DFT results

Crystal  Symmetry  System  Method  Remark  Result
ZnMgSrF6  P-31c, #163  Sr vacancy defect  r²SCAN with HSE06 band edges  further charges may be stable  full width at half maximum of the emission band at 300 K for electron capture at charge -1 0.84 eV
Sn3HfO8  I-42m, #121  -  DFT (r2SCAN)  doubtful: the cell and its end members may not have kept one structure  ΔH_mix relative to HfO2 (P42/nmc) and SnO2 (P42/nmc) -10.55 meV atom⁻¹
Bi2AlLi3  Ibam, #72  -  hybrid DFT (HSE06)  -  theoretical band-gap energy 0.17 eV
Ta3CP  Cmcm  -  DFT (r2SCAN)  -  mean Bader basin volume V_Bader of Ta 13.6 Å^3; mean Bader basin volume V_Bader of C 11.2 Å^3; mean Bader basin volume V_Bader of P 17.4 Å^3
GaPd2Ba  R-3m, #166  -  DFT-PBEsol  -  average volume per atom 22.8 Å³ per atom
Sr2ZnSe3O9  P-1, #2  -  DFT (r2SCAN)  -  electric field gradient Vzz at Zn 1.72 ×10²¹ V/m²; quadrupole asymmetry parameter for zinc 0.80; Zn quadrupolar coupling constant CQ (absolute value) 5.07 MHz; highest zero-field quadrupole resonance frequency of the Zn nuclei 1.39 MHz
TiZr2C2  C2/m, #12  -  DFT (r2SCAN)  -  plasma frequency ωp 3.17 eV; r.m.s. Fermi speed 4.06 ×10⁵ m/s; ρ0λ product 20.9 ×10⁻¹⁶ Ω m²; lowest plasma frequency ωp 2.27 eV; plasma frequency along the direction where it is highest 4.02 eV; ρλ along the most favorable axis 14.2 ×10⁻¹⁶ Ω m²
R-3m CaCN2(01-12) on Imma Ca3GeO(001)  -  -  r²SCAN+rVV10  -  work of interfacial separation 0.675 J/m^2; shortest interatomic distance across the interface 2.40 Å; interface dipole Δ -0.401 eV
amorphous 35.5Ta2O5–38.7SiO2–15.3Al2O3–10.5Sc2O3 (mol%)  -  -  DFT (r2SCAN)  a learned potential made the glass  formation energy E_f -3.053 eV per atom
TiLiO2  I41/amd, #141  bands: r2scan, kelvin: 600  r²SCAN+DMFT on the frontier bands at 600 K  -  single-axis instantaneous local moment (frontier-band DMFT) 1 Bohr magnetons
Sc3IBr7  Cm  -  hybrid DFT (HSE06)  -  theoretical bandgap Eg for a single spin orientation 3.88 eV
GaInTe5  I-4, #82  temperature: 600, bands: hse06, carriers: electrons, doping: 19  perturbation theory (r²SCAN)  -  optical dielectric constant (AMSET input) 12.8
Ni5Al3  Cmmm  (221) surface, ending in NiAl over Ni3Al  DFT (r2SCAN)  -  work function Φ 4.88 eV
Al2IrV  Fm-3m, #225  -  DFT (r2SCAN)  -  unscreened intraband plasma energy 5.18 eV; lowest plasmon frequency 21.35 eV; solar absorptivity of the opaque material 52 %; light transmittance τv of a 10 nm layer 47 %; average imaginary part of the interband relative permittivity (800–2500 nm) 12
Fe2Cu13Ge2S16  P-43m, #215  -  DFT (r2SCAN)  -  mean Bader basin volume V_Bader of Cu 12.8 Å^3; mean Bader basin volume V_Bader of Fe 11.8 Å^3; mean Bader basin volume V_Bader of Ge 13.4 Å^3; mean Bader basin volume V_Bader of S 22.6 Å^3
Ga2Tl2Sb2O7  P-3m1, #164  -  DFT (r2SCAN)  -  mean atoms-in-molecules (AIM) charge on Tl 0.79 e; mean atoms-in-molecules (AIM) charge on Ga 1.96 e; mean atoms-in-molecules (AIM) charge on Sb 1.84 e; mean atoms-in-molecules (AIM) charge on O -1.31 e